Calculations on ZrGe7 (space group Cmcm) with r²SCAN yield a D(EF) of 0.181 per eV per atom.